SevenNet-l3i5 (machine-learned potential) predicts that rhombohedral lutetium yttrium gallium nitride Lu₂Y₂GaN₅ (space group R3̄m, #166) has a softest optical mode frequency at q = 0 (negative if unstable) of 58.79 cm⁻¹.

r2SCAN meta-GGA gives tetragonal Mg₄Sb₂N (space group I4/mmm, #139) a C_abs/V of a small sphere in water (400–700 nm) of 6.9 μm²/μm³ and a C_abs/V of a small sphere in water (700–1350 nm) of 17 μm²/μm³.

r2SCAN meta-GGA predicts that tetragonal intermetallic ScTi₂In₄ (space group I4/mmm, #139) has a magnetic moment per atom of 0.0 μB per atom.

HSE06 hybrid DFT gives trigonal Ge₃Te₂Se (space group P3m1, #156) a computed direct band gap of 0.92 eV and a computed Eg (with SOC) of 0.58 eV.

r2SCAN with HSE06 band edges gives Bi on Ag's site in AgBi4F13 (space group I-4) (remark: further charges may be stable) a 0–0 transition energy for hole capture starting from charge state +1 of 3.36 eV, a dFC (hole capture, initial charge state +1) of 1.69 eV, a mean energy of the phonons coupled to hole capture by a centre of charge +1 of 35 meV, a S (Huang–Rhys, lower bound) for h⁺ capture at q = +1 of 49.0, a classical activation energy for non-radiative capture of a hole by the defect with charge +1 of 0.41 eV and a luminescence band maximum for radiative capture of a hole by the defect with charge +1 of 1.67 eV.

r2SCAN meta-GGA gives VCoRh2 (space group P4/mmm) a plasma frequency of 4.96 eV, a √⟨v_F²⟩ of 4.50 ×10⁵ m/s, a product of electrical resistivity ρ and carrier mean free path λ of 10.1 ×10⁻¹⁶ Ω m², a minimum plasma frequency of 4.45 eV, a maximum Drude plasma frequency of 5.20 eV and a best-axis ρλ of 9.20 ×10⁻¹⁶ Ω m².

r2SCAN meta-GGA predicts that BaAlGe (space group P63/mmc) (remark: metallic, and in good metals electrons carry most of the heat) has a bulk modulus divided by modulus of rigidity of 1.27, a longitudinal sound velocity of 4.63 km/s, a shear sound velocity of 2.87 km/s, a mean sound velocity vm of 3.16 km/s, a θ_Debye of 308 K and a minimum lattice thermal conductivity κ_min of 0.62 W/m·K.

r2SCAN meta-GGA predicts that tetragonal intermetallic La₈RuRh₅ (space group I4̄, #82) has a mean net atomic charge of La from Bader analysis of 1.22 e, a mean net atomic charge of Ru from Bader analysis of -1.69 e and a mean net atomic charge of Rh from Bader analysis of -1.61 e.

rVV10 predicts that AuTlBr4 (space group C2/m) (remark: doubtful) has a hole conductivity effective mass (directional harmonic mean) of 0.926 m_0.

r2SCAN+D3(BJ)-ATM gives a neutral Cd interstitial in K2CdSn (space group Cmcm) (32-atom cell, from the pure elements) (remark: doubtful: it includes the strain energy of another functional's geometry) an E_f of 1.1 eV.

r2SCAN+rVV10 gives monoclinic ordered CaTe₀.₂₅Se₀.₇₅ (space group P2/c, #13) an E above hull of 20 meV/atom, a cohesive energy Ec of 4.65 eV/atom, a density ρ of 3.99 g/cm^3 and a heat of formation with spin-orbit effects included of -2.211 eV/atom.

r2SCAN meta-GGA predicts that hexagonal LiO (space group P6₃/mmc, #194) has an electron effective mass of 0.93 m_0.

HSE06 hybrid DFT predicts that the gallium self-interstitial adjacent to a substitutional indium impurity at the gallium site in gallium nitride GaN (remark: the host may rearrange around In_Ga–Ga_i(-1)) has a metastable (-/0) level relative to the valence band maximum of 2.92 eV and a metastable (-/0) level's depth below the conduction band minimum of 0.28 eV.

r2SCAN+U gives β-MnB₄O₇ a magnetic moment per atom of 0.0 μB per atom.

HSE06 + spin-orbit coupling gives In0.8125Al0.1875P/In0.4375Ga0.5625As on InP(001) a CBO (In₀.₄₃₇₅Ga₀.₅₆₂₅As − In₀.₈₁₂₅Al₀.₁₈₇₅P) of -0.542 eV, a VBO (In₀.₈₁₂₅Al₀.₁₈₇₅P − In₀.₄₃₇₅Ga₀.₅₆₂₅As) of -0.507 eV, a computed bandgap of In₀.₈₁₂₅Al₀.₁₈₇₅P of 1.676 eV and a computed bandgap of In₀.₄₃₇₅Ga₀.₅₆₂₅As of 0.627 eV.

r2SCAN meta-GGA predicts that orthorhombic intermetallic TaFeCo (space group Imma, #74) has a C_abs/V of a small sphere in water (400–700 nm) of 12 μm²/μm³ and a C_abs/V of a small sphere in water (700–1350 nm) of 3.7 μm²/μm³.